Simulation summary

When YWN3 in C2/c, no. 15 is calculated with r2SCAN meta-GGA, the theoretical logarithmic volume derivative of the minimum direct bandgap is -3.61 eV and the inverse volume compressibility is 58.4 GPa.
When K2H2P2O6·2H2O in P21/c, no. 14 is calculated with r2SCAN meta-GGA, the theoretical logarithmic volume derivative of the minimum direct bandgap is -4.69 eV and the inverse volume compressibility is 28.7 GPa.